Calculations on KNiNpSe$_3$ (space group P2$_1$/m, no. 11) with r²SCAN+rVV10 yield a states at Fermi level with spin-orbit coupling of 0.30 per eV per atom. Calculations on Ta$_3$W$_2$Ru (space group P4/mmm, no. 123) with DFT (r2SCAN) yield a states at Fermi level with spin-orbit coupling of 0.45 per eV per atom and a cohesive energy with spin-orbit coupling of 7.57 eV/atom.